r2SCAN predicts that a self-trapped hole (STH) in Ca2Al2Sn2O9 (calcium aluminum tin oxide) (space group No. 60) has a trapping energy of 0.80 eV, a level above valence band of 2.01 eV, a distortion energy of 1.21 eV and a hopping barrier of 0.39 eV. r2SCAN gives a self-trapped hole (STH) in AgBi4F13 (silver bismuth fluoride) (space group No. 82) a trapping energy of 1.34 eV, a level above valence band of 2.87 eV and a distortion energy of 1.53 eV. r2SCAN gives a self-trapped hole (STH) in collinsite (Ca2Mg(PO4)2·2H2O) a trapping energy of 1.02 eV, a level above valence band of 2.48 eV, a distortion energy of 1.46 eV and a hopping barrier of 0.43 eV. r2SCAN predicts that a self-trapped hole (STH) in Mo2O4(P2O7) (space group No. 62) has a trapping energy of 0.82 eV, a level above valence band of 2.25 eV, a distortion energy of 1.43 eV and a hopping barrier of 0.45 eV. r2SCAN gives electron self-trapping in La2MoO6 (lanthanum molybdenum oxide) (space group No. 142) a trapping energy of 0.80 eV, a level below conduction band of 1.71 eV, a distortion energy of 0.91 eV and a hopping barrier of 0.31 eV. r2SCAN gives a self-trapped hole in InAl7N8 (space group Cm) (remark: no self-trapped carrier was found) a trapping energy of 0.00 eV. r2SCAN gives a self-trapped hole in Sc11Nb3O24 (space group P1) a trapping energy of 0.62 eV, a level above valence band of 1.82 eV and a distortion energy of 1.20 eV. r2SCAN predicts that electron self-trapping in KScO2 (potassium scandium oxide) (space group No. 166) has a trapping energy of 0.03 eV, a level below conduction band of 0.94 eV and a distortion energy of 0.91 eV. r2SCAN gives electron self-trapping in MgCd7O8 (magnesium cadmium oxide) (space group No. 156) (remark: no self-trapped carrier was found) a trapping energy of 0.00 eV. r2SCAN+rVV10 predicts that a self-trapped hole in Sr3SnAs4 (space group Pnma) (remark: no self-trapped carrier was found) has a trapping energy of 0.00 eV. r2SCAN predicts that a self-trapped hole (STH) in Ag2InBS4 (space group No. 82) (remark: no self-trapped carrier was found) has a trapping energy of 0.00 eV.